Calculations on titanium iodate (Ti(IO3)4) (P-1) with r²SCAN+rVV10 yield a S_vib(50 K) of 44 J/(mol K), a S_vib(100 K) of 124 J/(mol K), a S_vib(200 K) of 270 J/(mol K), a S_vib(298 K) of 389 J/(mol K), a S_vib(600 K) of 641 J/(mol K) and a S_vib(1000 K) of 847 J/(mol K).
Calculations on CuAgBrCl3 (P1) with PBEsol+DMFT yield a γel of 4.968 mJ/(mol K²).
With PBEsol+DMFT at 600 K with a fixed double counting, paramagnetic, we obtain for TiV3 (Fm-3m) (double counting: fixed, bands: pbesol, kelvin: 600) a gap in the paramagnetic DMFT spectral function of 0.0 eV, a mass renormalisation factor within DMFT of 1.41, a DMFT-calculated electronic heat capacity coefficient per f.u. of 28.9 mJ/(mol K²), a largest long-lived local moment along one axis in paramagnetic DMFT of 0.63 Bohr magnetons and a largest unscreened (instantaneous) local moment along one axis within DMFT of 2.04 Bohr magnetons. As measured, V0.75Ti0.25 (alloy, bcc, Im-3m) has a Sommerfeld coefficient of 10.6 mJ/(mol K²) (normal state).
With PBEsol+DMFT, we obtain for Zr2MoSi2 (P4/mbm) a γel of 3.870 mJ/(mol K²).
Calculations on Sc2MgHfN (P4/mmm) with r²SCAN yield an energy above hull (E_hull) of 55 meV per atom, an atomization energy per atom of 5.02 eV/atom, a D(EF) of 0.40 per eV per atom, a bare Sommerfeld coefficient of 4.70 mJ/(mol K²), a density of 5.66 g/cc and a ΔHf (incl. SOC) of -0.840 eV/atom.
Calculations on Nb2Pd3Cu (P4/mmm) with r²SCAN yield an energy above hull (E_hull) of 69 meV per atom, an atomization energy per atom of 5.11 eV/atom, a D(EF) of 0.74 per eV per atom, a bare Sommerfeld coefficient of 10.50 mJ/(mol K²) and a density of 10.37 g/cc.
Calculations on La6AsP3S2 (C2/m) with r²SCAN+rVV10 yield an energy above hull (E_hull) of 6 meV per atom, an atomization energy per atom of 5.85 eV/atom, a D(EF) of 0.31 per eV per atom, a bare Sommerfeld coefficient of 8.6 mJ/(mol K²) and a density of 5.43 g/cc.
With r²SCAN+U, we obtain for YMnGaO5 (Pbam) a Cv(50 K) of 12.8 J/(mol K), a Cv(100 K) of 48.0 J/(mol K), a Cv(200 K) of 110.4 J/(mol K), a Cv(298 K) of 146.4 J/(mol K), a Cv(600 K) of 183.2 J/(mol K) and a Cv(1000 K) of 193.6 J/(mol K).
With r²SCAN, we obtain for ordered Hf0.75Ti0.25Fe (P4/mmm) an energy above hull (E_hull) of 72 meV per atom, an atomization energy per atom of 5.43 eV/atom, a D(EF) of 0.23 per eV per atom, a bare Sommerfeld coefficient of 1.06 mJ/(mol K²), a density of 11.37 g/cc and a ΔHf (incl. SOC) of -0.140 eV/atom.
Calculations on chalcopyrite CuBSe2 (I-42d) with r²SCAN yield an average linear thermal expansion coefficient at 300 K of 8.957 ppm/°C, an average Grüneisen parameter at 300 K of 1.255, a heat capacity at 300 K under constant pressure of 85.92 J/(mol K) and a S(298.15 K) of 108.36 J/(mol K).
With r²SCAN, harmonic, we obtain for Ti2CuGe4 (Cmcm) an upper-to-lower edge frequency ratio of the lowest phonon band gap (r2SCAN, 1 if no gap) of 1, a r2SCAN ZPE of 34.4 meV per atom and a vibrational contribution to the entropy at 298 K using the r²SCAN functional of 210.7 J/(mol K).
With r²SCAN+rVV10, we obtain for Tl2SiS3 (P-1) a S_vib(50 K) of 59.4 J/(mol K), a S_vib(100 K) of 114.0 J/(mol K), a S_vib(200 K) of 189.6 J/(mol K), a S_vib(298 K) of 240.6 J/(mol K), a S_vib(600 K) of 339.0 J/(mol K) and a S_vib(1000 K) of 414.0 J/(mol K).
Calculations on HfZr2NbN4 (I4/mmm) with PBEsol+DMFT yield a γel of 7.728 mJ/(mol K²).
With r²SCAN+rVV10, we obtain for RbAuBr2Cl2 (C2/c) a Cv(50 K) of 75.6 J/(mol K), a Cv(100 K) of 112.2 J/(mol K), a Cv(200 K) of 136.2 J/(mol K), a Cv(298 K) of 142.8 J/(mol K), a Cv(600 K) of 148.2 J/(mol K) and a Cv(1000 K) of 148.8 J/(mol K).
With r²SCAN, we obtain for Zr3Pt4Sb4 (I-42m) a Cv(50 K) of 94 J/(mol K), a Cv(100 K) of 191 J/(mol K), a Cv(200 K) of 249 J/(mol K), a Cv(298 K) of 262 J/(mol K), a Cv(600 K) of 272 J/(mol K) and a Cv(1000 K) of 273 J/(mol K).
With r²SCAN, we obtain for Mg2ZrPd2 (Cmmm) an energy above hull (E_hull) of 101 meV per atom, an atomization energy per atom of 3.96 eV/atom, a D(EF) of 0.68 per eV per atom, a bare Sommerfeld coefficient of 8.05 mJ/(mol K²) and a density of 6.16 g/cc.
Calculations on glassy (HfO2)0.514(La2O3)0.215(Al2O3)0.174(ZrO2)0.097 with r²SCAN+rVV10 (remark: a learned potential made the glass) yield a phonon entropy at 300 K of 2.47 k_B per atom and a zero point energy EZP of 67.5 meV per atom.
With r²SCAN, we obtain for Ba2Au4ZnGa3 (P-4m2) an energy above hull (E_hull) of 10 meV per atom, an atomization energy per atom of 3.38 eV/atom, a D(EF) of 0.61 per eV per atom, a bare Sommerfeld coefficient of 14.4 mJ/(mol K²), a density of 9.75 g/cc and a ΔHf (incl. SOC) of -0.619 eV/atom.
Calculations on TaPtAl (F-43m) with r²SCAN yield a S_vib(50 K) of 6.9 J/(mol K), a S_vib(100 K) of 27.0 J/(mol K), a S_vib(200 K) of 63.6 J/(mol K), a S_vib(298 K) of 90.0 J/(mol K), a S_vib(600 K) of 139.8 J/(mol K) and a S_vib(1000 K) of 177.6 J/(mol K).
With r²SCAN, we obtain for ZrNi5Pt6 (Cmmm) an energy above hull (E_hull) of 71 meV per atom, an atomization energy per atom of 5.63 eV/atom, a D(EF) of 0.85 per eV per atom, a bare Sommerfeld coefficient of 24.1 mJ/(mol K²), a density of 15.5 g/cc and a ΔHf (incl. SOC) of -0.363 eV/atom.
Calculations on LaRhP (P63/mmc) with PBEsol+DMFT yield a γel of 5.571 mJ/(mol K²).
Calculations on Y3ScPt12 (P4/mmm) with r²SCAN yield an energy above hull (E_hull) of 4 meV per atom, an atomization energy per atom of 6.35 eV/atom, a D(EF) of 0.72 per eV per atom, a bare Sommerfeld coefficient of 27.2 mJ/(mol K²), a density of 16.36 g/cc and a ΔHf (incl. SOC) of -1.026 eV/atom.
With r²SCAN, we obtain for Mn3FeIr12 (P4/mmm) an energy above hull (E_hull) of 25 meV per atom, an atomization energy per atom of 6.43 eV/atom, a D(EF) of 0.89 per eV per atom, a bare Sommerfeld coefficient of 33.8 mJ/(mol K²), a density of 18.87 g/cc and a ΔHf (incl. SOC) of -0.203 eV/atom.
Calculations on ordered W0.4Mo0.6N (P-6m2) with PBEsol+DMFT yield a γel of 2.850 mJ/(mol K²).